Simulation summary

Within r²SCAN, a Ti$_2$ZrN(010) slab (#65) (Ti termination above ZrN) is found to have a surface energy γ of 2.55 J/m^2.

Within r2SCAN+rVV10, C$_{13}$H$_{16}$AgBrN$_2$ (#2) is found to have an electric field gradient V$_{zz}$ at Ag of -23.5 ×10²¹ V/m², a (V$_{xx}$ − V$_{yy}$)/V$_{zz}$ at the Ag site of 0.57, an electric field gradient V$_{zz}$ at Br of 15.5 ×10²¹ V/m², a (V$_{xx}$ − V$_{yy}$)/V$_{zz}$ at the Br site of 0.63, an unsigned quadrupole coupling constant (QCC) of Br of 116 MHz and a Br NQR frequency ν$_{NQR}$ (highest line) of 61.7 MHz.

Within r²SCAN, MoO$_2$Cl$_2$ (#36) is found to have an atomic volume of 21.8 Å3/atom.

Within r2SCAN+rVV10 with HSE06 band edges, the P vacancy in In$_5$Ba$_2$P$_5$ (#62) (growth environment most conducive to this defect, lattice site 4c (0.38, 0.25, 0.51)) is found to have a formation energy with the Fermi level at midgap of 1.79 eV.